C2H6MnO6P2 [No. 2] was studied in r2SCAN+rVV10, where its rms displacement along one axis at 0 K (Mn) equals 0.046 Å, its rms displacement along one axis at 0 K (H) equals 0.133 Å, its rms displacement along one axis at 0 K (C) equals 0.063 Å, its rms displacement along one axis at 0 K (P) equals 0.044 Å and its rms displacement along one axis at 0 K (O) equals 0.064 Å. Nd4N2Te3 [No. 62] was studied in r2SCAN+rVV10, where its rms displacement along one axis at 0 K (Nd) equals 0.036 Å, its rms displacement along one axis at 0 K (N) equals 0.056 Å and its rms displacement along one axis at 0 K (Te) equals 0.040 Å.